First-principles data

We ran r²SCAN on NiRh5Pt4 in P4/mmm and found that its magnetic moment is 0.09 μB/atom.